First-principles data

At the r²SCAN level, Cu<sub>2</sub>CdSiSe<sub>4</sub> in Pmn2<sub>1</sub> shows an elastic constant C<sub>11</sub> of 103 GPa, an elastic constant C<sub>12</sub> of 52.5 GPa, an elastic constant C<sub>13</sub> of 43.8 GPa, an elastic constant C<sub>22</sub> of 97.6 GPa, an elastic constant C<sub>23</sub> of 40.6 GPa and an elastic constant C<sub>33</sub> of 125 GPa.
According to r²SCAN, Sr2SiS4 in P21 has a compression modulus of 35 GPa.